Compound & Symmetry & Theory & Remark & Result \\
\hline
KNaZnH4 & P21/m & HSE & - & computed minimum vertical gap between the valence and conduction bands 5.47 eV; computed SOC-corrected band gap 5.23 eV \\
CoMn$_{3}$N$_{4}$ & C2/m & r²SCAN, at 300 K with vibrations & - & mean atomic volume at T = 300 K (r²SCAN, lattice vibrations included) 8.91 Å3/atom \\
La3Ag2Ga9 & Immm & r²SCAN & - & PDOS(E$_{F}$) of lanthanum 5d orbitals per eV per atom of La 0.60; PDOS(E$_{F}$) of lanthanum 4f orbitals per eV per atom of La 0.097; PDOS(E$_{F}$) of silver 4d orbitals per eV per atom of Ag 0.067; PDOS(E$_{F}$) of gallium 4s orbitals per eV per atom of Ga 0.058; PDOS(E$_{F}$) of gallium 4p orbitals per eV per atom of Ga 0.20 \\
Tl$_{3}$ScU$_{2}$Se$_{6}$ & C2/m & r²SCAN+rVV10 & - & separation of the two highest valence bands in the VBM spin channel 0.00 eV \\
Ag5Al2 & C2/c & r²SCAN & - & bulk modulus K 108 GPa \\
ordered ZrTe$_{0.5}$S$_{1.5}$ & C2/m & r²SCAN with spin–orbit coupling & The undoped crystal's own electrons and holes change the coefficient by 10 μV/K or more up to 10¹⁹ per cm³ at 300 K, up to 10²⁰ at 600 K and up to 10²⁰ at 900 K, and the second set's often at heavier doping and lower temperature too. Those values hang on the gap, and on giving electrons and holes the same relaxation time. r2SCAN usually makes a gap too narrow. HSE06 gives these bands a gap of 0.39 eV & relaxation-time-normalized conductivity at 300 K (undoped, third-highest principal value) 0.061 ×10¹⁸ per Ω m s; relaxation-time-normalized conductivity at 600 K (undoped, third-highest principal value) 0.27 ×10¹⁸ per Ω m s; relaxation-time-normalized conductivity at 900 K (undoped, third-highest principal value) 0.47 ×10¹⁸ per Ω m s \\
Ti2FeNi9 & P4/mmm & r²SCAN & - & total magnetic moment per atom 0.5 μB/atom \\
Zn2MnTe3 & P3m1 & r²SCAN+rVV10 & - & total magnetic moment per atom 0.0 μB/atom \\